Computed values

With r²SCAN + spin-orbit coupling, we obtain for electrons as charge carriers in Li<sub>3</sub>VO<sub>4</sub>·8H<sub>2</sub>O (No. 1) (remark: The electrons are so heavy that they may hop rather than move in bands, which the calculation assumes) a thermoelectric power (TEP) at 600 K with doping of 1e+18 per cubic centimetre of -826 uV/K, a thermoelectric power (TEP) at 600 K with doping of 1e+19 per cubic centimetre of -627 uV/K, a thermoelectric power (TEP) at 600 K with doping of 1e+20 per cubic centimetre of -429 uV/K and a thermoelectric power (TEP) at 600 K with doping of 1e+21 per cubic centimetre of -226 uV/K.

With HSE06 + spin-orbit coupling, we obtain for electrons as charge carriers in W<sub>2</sub>Ca<sub>3</sub>N<sub>6</sub> (No. 139) a thermoelectric power (TEP) at 600 K with doping of 1e+18 per cubic centimetre of -2 uV/K, a thermoelectric power (TEP) at 600 K with doping of 1e+19 per cubic centimetre of -2 uV/K, a thermoelectric power (TEP) at 600 K with doping of 1e+20 per cubic centimetre of -3 uV/K and a thermoelectric power (TEP) at 600 K with doping of 1e+21 per cubic centimetre of -12 uV/K.

With r²SCAN + spin-orbit coupling, we obtain for electrons as charge carriers in TaAgCs<sub>2</sub>S<sub>4</sub> (No. 70) a thermoelectric power (TEP) at 600 K with doping of 1e+18 per cubic centimetre of -733 uV/K, a thermoelectric power (TEP) at 600 K with doping of 1e+19 per cubic centimetre of -535 uV/K, a thermoelectric power (TEP) at 600 K with doping of 1e+20 per cubic centimetre of -337 uV/K and a thermoelectric power (TEP) at 600 K with doping of 1e+21 per cubic centimetre of -146 uV/K.

With HSE06 + spin-orbit coupling, we obtain for electrons as charge carriers in SeO<sub>2</sub> (No. 19) a thermoelectric power (TEP) at 600 K with doping of 1e+18 per cubic centimetre of -758 uV/K, a thermoelectric power (TEP) at 600 K with doping of 1e+19 per cubic centimetre of -560 uV/K, a thermoelectric power (TEP) at 600 K with doping of 1e+20 per cubic centimetre of -362 uV/K and a thermoelectric power (TEP) at 600 K with doping of 1e+21 per cubic centimetre of -175 uV/K.